* YLuSi$_{2}$O$_{7}$ in #5: DFT (LDA) volume of the unit cell 273.9 Å³, number of atoms in the cell 22
* Ga$_{4}$Al$_{3}$P$_{3}$Sb$_{4}$ in #160: HSEsol volume of the unit cell (hexagonal axes, 42 atoms) 1035 Å³, volume per atom 24.64 Å³
* TaRu3 in Pm-3m: MACE-MPA-0 (machine-learned potential) volume of the unit cell (Z = 1) 60.15 Å³, volume per atom 15.04 Å³
* K$_{2}$HSCl in #11: DFT-PBEsol volume of the unit cell 257.2 Å³, number of formula units Z 2
* LaScF6 in P-3m1: WC volume of the unit cell 117.4 Å³, number of formula units Z 1, volume per atom 14.67 Å³
* ordered Sn$_{0.2}$Ge$_{0.4}$Si$_{0.4}$ in #160: PET-OMAD-S (machine-learned potential) volume of the unit cell (hexagonal axes, 30 atoms) 705.7 Å³, volume per atom 23.52 Å³
* fcc elemental tin: DFT (LDA) volume of the unit cell 106.4 Å³, number of atoms in the cell 4, volume per atom 26.61 Å³
* K$_{3}$Fe$_{2}$O$_{4}$Cl in #21: DFT-PBE volume of the unit cell (20 atoms) 461.2 Å³